Simulation summary

Compound & Space group & Functional & Perceptual lightness L* & CIELAB a* & CIE 1976 b* coordinate & Chroma in the CIE L*a*b* colour space \\
\hline
Ag-Zn-Ga compound Ag4Zn7Ga & P-3m1 & DFT (r2SCAN) & 93 & 0.00 & 1 & 1 \\
strontium silver zinc germanide (SrAgZn2Ge) & Imm2 & DFT (r2SCAN) & 77 & 2 & -1 & 2 \\
strontium palladium copper germanide (Sr2Pd4CuGe3) & P-4m2 & DFT (r2SCAN) & 79 & 4 & 10 & 10 \\
magnesium platinum silicide (Mg8PtSi2) & C2/m & DFT (r2SCAN) & 83 & 0.00 & -5 & 5 \\
Sc-Zn compound ScZn8 & I4/mmm & DFT (r2SCAN) & 88 & 2 & 2 & 3 \\
ThCr2Si2-type HoIr2Si2 & - & DFT (r2SCAN) & 74 & 5 & 4 & 6 \\
CsCl-type LiPb & - & DFT (r2SCAN) & 99 & 0.00 & 1 & 1 \\
Ta3VGe2C2 & P3m1 & DFT (r2SCAN) & 76 & 0.00 & 1 & 1 \\
MoZn5 & Cmmm & DFT (r2SCAN) & 75 & 0.00 & 3 & 3 \\
CaY5Bi6 & C2/m & r2SCAN+rVV10 & 65 & 1 & -3 & 3 \\
niobium silver gallium carbide (Nb4AgGaC2) & P-6m2 & DFT (r2SCAN) & 74 & 1 & -1 & 2 \\
scandium molybdenum carbide (Sc5Mo2C7) & Cmmm & DFT (r2SCAN) & 71 & 0.00 & -2 & 2 \\
zirconium chromium arsenide (ZrCrAs2) & P-3m1 & DFT (r2SCAN) & 69 & 3 & -3 & 4 \\
Ti2V2Pd & I4/mmm & DFT (r2SCAN) & 82 & 0.00 & 11 & 11 \\
hafnium gold indium nitride (Hf4AuInN2) & P-6m2 & DFT (r2SCAN) & 78 & 2 & 7 & 7 \\
YMg6Al & Amm2 & DFT (r2SCAN) & 88 & 1 & 4 & 4 \\